Within hybrid DFT (HSE06), trigonal Mg3Nb6O11 in P-3m1, #164 is found to have a conventional cell volume of 233.8 Å³ and a number of atoms in the cell of 20.